Within vdW-DF2, Ca2CuO2F2 (I4/mmm) is found to have a volume of the conventional unit cell of 192.3 Å³ and a number of atoms in the cell of 14.
Within GGA-PBEsol, HgZn3STe3 (R3m) is found to have a volume of the conventional unit cell (hexagonal axes) of 652.8 Å³, a number of formula units Z of 3 and a volume per atom of 27.20 Å³.
Within r2SCANh, CsYZnSe3 (Cmcm) is found to have a volume of the conventional unit cell of 732.2 Å³ and a number of formula units Z of 4.
MgPb2I6 (C2/m) was studied in MACE-MPA-0+D3(BJ) (machine-learned potential), where its volume of the conventional unit cell (Z = 2) equals 715.2 Å³.
Within r²SCAN, LiGaSi2O6 (C222) is found to have a volume of the conventional unit cell of 267.0 Å³, a number of formula units Z of 2 and a volume per atom of 13.35 Å³.
Within r²SCAN, NaLiSeO4 (I-4) is found to have a volume of the conventional unit cell of 205.7 Å³, a number of formula units Z of 2 and a volume per atom of 14.69 Å³.
Within SevenNet-0 (machine-learned potential), Rb2NaTa3S9 (P-3m1) is found to have a volume of the conventional unit cell (15 atoms) of 341.1 Å³.
Within GGA-PBEsol, TiWCo4Ag2 (P-4m2) is found to have a volume of the conventional unit cell of 102.0 Å³ and a number of formula units Z of 1.
Ti2ZrO6 (Immm) was studied in r²SCAN, where its volume of the conventional unit cell (Z = 2) equals 177.1 Å³.
Within PET-MAD-S 1.6 (machine-learned potential), Hf2Ti4CN5 (P3m1) is found to have a volume of the conventional unit cell of 124.7 Å³, a number of atoms in the cell of 12 and a volume per atom of 10.39 Å³.
CuNb4N5 (P-6m2) was studied in r²SCAN, where its volume of the conventional unit cell (Z = 1) equals 113.7 Å³.
TlLa2I2 (R-3m) was studied in r²SCAN, where its volume of the conventional unit cell (hexagonal axes, 15 atoms) equals 610.9 Å³.
Within GGA-PBE, Zn2BeO3 (Cc) is found to have a volume of the conventional unit cell (Z = 4) of 245.3 Å³ and a volume per atom of 10.22 Å³.
Within PBE+D3(BJ), TiSn2Se6 (R-3) is found to have a volume of the conventional unit cell (hexagonal axes) of 647.4 Å³ and a number of atoms in the cell of 27.
Within GFN1-xTB (tight binding), hcp copper (P63/mmc) is found to have a volume of the conventional unit cell (2 atoms) of 27.98 Å³ and a volume per atom of 13.99 Å³.
Within r²SCAN, thallium(I) tellurite (Tl2TeO3) (Cm) is found to have a volume of the conventional unit cell of 252.2 Å³ and a number of atoms in the cell of 12.
CaLaNi4As4 (P4/mmm) was studied in HSE12, where its volume of the conventional unit cell (10 atoms) equals 164.7 Å³ and its volume per atom equals 16.47 Å³.
Na2BaMgN2O8 (P-3) was studied in GGA-PBE, where its volume of the conventional unit cell (14 atoms) equals 164.6 Å³.
niobium(II) oxide (NbO) (R-3m) was studied in r²SCAN, where its volume of the conventional unit cell (hexagonal axes) equals 65.17 Å³ and its number of atoms in the cell equals 6.
rock-salt MgS (Fm-3m) was studied in revPBE, where its volume of the conventional unit cell equals 146.3 Å³, its number of atoms in the cell equals 8 and its volume per atom equals 18.28 Å³.
Within GGA-PBEsol, Zr2Ag (I4/mmm) is found to have a volume of the conventional unit cell of 123.4 Å³ and a number of formula units Z of 2.
Within AM05, V12FeCoNi2 (Fm-3) is found to have a volume of the conventional unit cell of 778.0 Å³ and a number of atoms in the cell of 64.
In4Ga2NSb5 (P3m1) was studied in GGA-PBEsol, where its volume of the conventional unit cell equals 350.4 Å³ and its number of formula units Z equals 1.
Within r2SCAN+rVV10, CuInSiTe4 (I-4) is found to have a volume of the conventional unit cell (Z = 2) of 419.6 Å³ and a volume per atom of 29.97 Å³.
CsCl-type LaMg was studied in AM05, where its volume of the conventional unit cell equals 60.31 Å³ and its number of atoms in the cell equals 2.
HfZr3H8 (I4/mmm) was studied in PET-OMAD-S (machine-learned potential), where its volume of the conventional unit cell (24 atoms) equals 211.5 Å³ and its volume per atom equals 8.813 Å³.
Au2HgGeTe4 (I-42m) was studied in MACE-MPA-0 (machine-learned potential), where its volume of the conventional unit cell equals 528.8 Å³ and its number of atoms in the cell equals 16.
dilithium telluride (Li2Te) (P4/nmm) was studied in HSEsol, where its volume of the conventional unit cell (6 atoms) equals 124.6 Å³.
Sr2CuO2Se (P4/mmm) was studied in OFR2, where its volume of the conventional unit cell (Z = 1) equals 104.6 Å³.
Within GGA-PBEsol, BaNiBiO6 (P312) is found to have a volume of the conventional unit cell (9 atoms) of 136.4 Å³ and a volume per atom of 15.15 Å³.
Within r²SCAN, CoRhSn4 (I4/mcm) is found to have a volume of the conventional unit cell of 474.0 Å³ and a number of atoms in the cell of 24.
Within HSE, RhPd (R-3m) is found to have a volume of the conventional unit cell (hexagonal axes, Z = 3) of 84.88 Å³.